[PBEsol+U] Ge1 Hf3 O8 (space group Pmmm, orthorhombic): cell volume V = 141.6 Å³, number of atoms in the cell = 12, volume per atom = 11.80 Å³
[r²SCAN] Be4 Hf1 Mo1 (space group F4̄3m, cubic): cell volume V = 277.2 Å³, number of formula units Z = 4
[r²SCAN] Cu6 Ni1 Ru2 (space group Immm, orthorhombic): cell volume V = 216.1 Å³, number of formula units Z = 2
[GFN1-xTB (tight binding)] Ga3 In1 N4 (space group Cm, monoclinic): cell volume V = 222.3 Å³, number of formula units Z = 2, volume per atom = 13.89 Å³
[MACE-MPA-0 (machine-learned potential)] Hf1 Nb1 O8 Zr2 (space group P4̄m2, tetragonal): cell volume V = 137.0 Å³, number of atoms in the cell = 12, volume per atom = 11.41 Å³
[EAM (force field)] L12 Ni₃Fe (space group Pm3̄m, cubic): cell volume V (Z = 1) = 41.47 Å³
[LAK] Br3 Mo1 (space group Pmmn, orthorhombic): cell volume V = 493.6 Å³, number of atoms in the cell = 16
[PBE+D3(BJ)] Bi1 Sb3 Se2 Te4 (space group R3m, rhombohedral): cell volume V (hexagonal axes) = 903.8 Å³, number of formula units Z = 3
[rVV10] Cu1 Ga1 La1 Mg1 (space group F4̄3m, cubic): cell volume V (16 atoms) = 352.5 Å³
[EAM (force field)] MgZrPtPd (space group F-43m): cell volume V (Z = 4) = 292.2 Å³
[PBE] Pb2Si4C5Ge (space group Pm): cell volume V (12 atoms) = 175.6 Å³
[HSE06] Li1 O2 Y1 (space group R3̄m, rhombohedral): cell volume V (hexagonal axes) = 179.0 Å³, number of atoms in the cell = 12
[r2SCAN+rVV10] F8 O10 Rh1 Ta5 (space group P1̄, triclinic): cell volume V (24 atoms) = 324.0 Å³
[SevenNet-l3i5 (machine-learned potential)] C2 Mg1 O6 Sr1 (space group Pmc2₁, orthorhombic): cell volume V = 234.2 Å³, number of atoms in the cell = 20
[LDA] Ga1 Sc2 (space group I4/mmm, tetragonal): cell volume V = 115.8 Å³, number of atoms in the cell = 6
[HSE06] Hg3ZnSe2Te2 (space group R3m): cell volume V (hexagonal axes) = 739.2 Å³, number of formula units Z = 3, volume per atom = 30.80 Å³